Simulation summary

Task: estimate the DFT-r2SCAN result for Hf2P3Pd3 (Pnma).
Answer: magnetic moment 0.00 μB/formula unit

Task: estimate the DFT-r2SCAN result for GeNi6Se2 (I4mm).
Answer: magnetic moment 0.11 μB/formula unit

Q: What does r2SCAN+U give for CrF4Rb (Pbcm)?
A: The magnetic moment is 0.00 μB/formula unit.

Q: What does DFT-r2SCAN give for NbOZr3 (Pm-3m)?
A: The magnetic moment is 0.00 μB/formula unit.

Task: estimate the r2SCAN+U result for Mn2(CO3)3 (P1).
Answer: magnetic moment 0.00 μB/formula unit

Q: What does DFT-PBE give for YCr2Ge2 (I4/mmm)?
A: The magnetic moment is 0.00 μB/formula unit.

Task: estimate the DFT-r2SCAN result for BeMg2O3 (C2/c).
Answer: magnetic moment 0.00 μB/formula unit

Task: estimate the r2SCAN+rVV10 result for N4Sc3Ta (Cmmm).
Answer: magnetic moment 0.00 μB/formula unit

Task: estimate the DFT-HSE06 result for LuMg2O6Ta (R3).
Answer: magnetic moment 0.00 μB/formula unit

Task: estimate the optB86b-vdW result for Ag3RuS8 (P21/c).
Answer: magnetic moment 0.00 μB/formula unit

Task: estimate the DFT (LDA) result for L12 FePt3 (Pm-3m) (remark: not the ground state).
Answer: magnetic moment 4.03 μB/formula unit

Q: What does SCAN give for Co3Se4 (C2/m) (remark: other calculations of this phase find no net moment)?
A: The magnetic moment is 1.41 μB/formula unit.

Task: estimate the optB86b-vdW result for Mg2Si2Te3 (R-3m).
Answer: magnetic moment 0.00 μB/formula unit

Q: What does DFT-r2SCAN give for F6PuRa (R-3m)?
A: The magnetic moment is 4.0 μB/formula unit.

Q: What does DFT-PBE give for H7Mg2O7P3 (C2)?
A: The magnetic moment is 0.00 μB/formula unit.

Task: estimate the r2SCAN+rVV10 result for ClOTi2 (P-3m1).
Answer: magnetic moment 0.00 μB/formula unit